According to r2SCAN+rVV10, ScInSnF6 (P3m1) has a shear modulus of 13.2 GPa, a Young's modulus of 33.0 GPa, a Poisson ratio of 0.25, a density of 4.37 g/cm³, a hydrostatic bulk modulus of 16.9 GPa and a universal anisotropy index of 1.4.